PBEsol gives L12 FePd$_3$ (uniaxially strained by -0.8% along [110]) a mass density of 11.11 g/cm³, a mean NN distance of 2.688 Å, a shortest Pd–neighbor distance in the first coordination shell of 2.688 Å, a d$_{max}$ from Pd to its first coordination shell of 2.711 Å and a ⟨ε$_⊥$⟩ of 0.246 %.
PBEsol gives Ca$_2$Rh$_6$B in Fm-3m a mass density of 8.92 g/cm³, an energy above the convex hull of competing phases of 100 meV per atom and a DOS at the Fermi level of 0.70 per eV per atom.
r2SCAN predicts that LiCuIn$_2$Te$_4$ in I-4 has a mass density of 5.31 g/cm³, an energy above the convex hull of competing phases of 6 meV per atom and a cohesive energy of the solid of 2.99 eV per atom.
r2SCAN gives Mn10Ge3Si3 in P-62m a mass density of 6.65 g/cm³, an energy above the convex hull of competing phases of 13 meV per atom, a cohesive energy of the solid of 3.89 eV per atom and a DOS at the Fermi level of 0.37 per eV per atom.
r2SCAN+rVV10 predicts that Th$_2$Hg in I4/mcm has a mass density of 12.56 g/cm³, an energy above the convex hull of competing phases of -15 meV per atom, a cohesive energy of the solid of 4.65 eV per atom and a DOS at the Fermi level of 1.03 per eV per atom.
r2SCAN predicts that LiZr$_2$ON$_2$ in I4/mmm has a mass density of 5.78 g/cm³, an energy above the convex hull of competing phases of 9 meV per atom, a cohesive energy of the solid of 6.43 eV per atom and a DOS at the Fermi level of 0.19 per eV per atom.
r2SCAN predicts that NaRbBi$_2$Te$_4$ in C2 has a mass density of 5.391 g/cm³, a mean NN distance of 3.043 Å, a lattice parameter a of 9.397 Å, a unit-cell parameter b of 10.08 Å, a c-axis lattice parameter of 7.974 Å and a lattice angle β of the conventional cell of 122.2 degrees.
r2SCAN+rVV10 gives La$_2$CBr in R-3m a mass density of 6.22 g/cm³, an energy above the convex hull of competing phases of -37 meV per atom, a cohesive energy of the solid of 5.53 eV per atom and a DOS at the Fermi level of 0.42 per eV per atom.
r2SCAN gives ScMgGa$_2$ in Amm2 a mass density of 4.40 g/cm³, an energy above the convex hull of competing phases of 52 meV per atom, a cohesive energy of the solid of 3.29 eV per atom and a DOS at the Fermi level of 0.36 per eV per atom.
r2SCAN gives Ti6GaC4 in Cmcm a mass density of 5.11 g/cm³, an energy above the convex hull of competing phases of 16 meV per atom, a cohesive energy of the solid of 6.48 eV per atom and a DOS at the Fermi level of 0.41 per eV per atom.
r2SCAN gives Hf$_5$MnSb$_3$ in P6$_3$/mcm a mass density of 11.94 g/cm³, an energy above the convex hull of competing phases of 96 meV per atom, a cohesive energy of the solid of 5.16 eV per atom and a DOS at the Fermi level of 0.74 per eV per atom.
r2SCAN gives ordered Hf$_{0.5}$Zr$_{1.5}$C in R-3m (without spin polarization) a mass density of 7.72 g/cm³, a cohesive energy of the solid of 7.16 eV per atom and a DOS at the Fermi level of 0.531 per eV per atom.
r2SCAN gives fct FePt a mass density of 14.98 g/cm³, an energy above the convex hull of competing phases of -49 meV per atom, a cohesive energy of the solid of 5.51 eV per atom and a DOS at the Fermi level of 0.62 per eV per atom. Measurements on FePt (tetraferroplatinum, P4/mmm) find a density of 15.07 g/cm³.
r2SCAN gives Zr$_4$CoSi in P4/mcc a mass density of 6.59 g/cm³.
r2SCAN+rVV10 gives Ni$_{11}$Ge$_2$Se$_4$ in P-4m2 a mass density of 7.82 g/cm³, an energy above the convex hull of competing phases of 46 meV per atom, a cohesive energy of the solid of 4.56 eV per atom and a DOS at the Fermi level of 0.51 per eV per atom.
r2SCAN gives MgGa$_5$N$_6$ in P31m a mass density of 5.44 g/cm³, an energy above the convex hull of competing phases of 121 meV per atom, a cohesive energy of the solid of 4.27 eV per atom and a DOS at the Fermi level of 0.37 per eV per atom.
r2SCAN+rVV10 gives TiCoZnSb$_2$ in Pm a mass density of 6.98 g/cm³, an energy above the convex hull of competing phases of 43 meV per atom, a cohesive energy of the solid of 3.82 eV per atom and a DOS at the Fermi level of 0.11 per eV per atom.
r2SCAN+rVV10 gives KSmS$_2$ in R-3m a mass density of 3.96 g/cm³ and an energy above the convex hull of competing phases of -178 meV per atom.
r2SCAN+rVV10 gives melt-quenched amorphous Hf-La-O-N (cation ratio Hf:La = 74:26, N/(N+O) = 0.41) (remark: a learned potential made the glass) a ρ of 8.77 g/cm³.
r2SCAN gives NdNiPt$_2$Si in P4mm a mass density of 12.13 g/cm³, an energy above the convex hull of competing phases of 17 meV per atom and a DOS at the Fermi level of 0.51 per eV per atom.
r2SCAN gives Cu$_2$MgSiO$_4$ in C2/m a mass density of 4.993 g/cm³, a mean NN distance of 1.831 Å, a lattice parameter a of 11.32 Å, a unit-cell parameter b of 2.830 Å, a c-axis lattice parameter of 5.099 Å and a lattice angle β of the conventional cell of 97.73 degrees.
vdW-DF3-opt2 predicts that Ga(NH2)F2 in P212121 has a mass density of 3.67 g/cm³ and an energy above the convex hull of competing phases of 28 meV per atom.
r2SCAN predicts that GaPOSe$_2$S in P1 has a mass density of 3.680 g/cm³, a mean NN distance of 1.913 Å, a lattice parameter a of 5.283 Å, a unit-cell parameter b of 5.839 Å, a c-axis lattice parameter of 5.921 Å and a mean separation ⟨d⟩ between sulfur and its 2 closest neighbors of 2.176 Å.
r2SCAN predicts that a-Fe–Ta–B (59 at.% Fe, 6 at.% Ta and 35 at.% B) (remark: a learned potential made the glass) has a ρ of 8.037 g/cm³ and a formation energy relative to the pure elements of -0.058 eV per atom.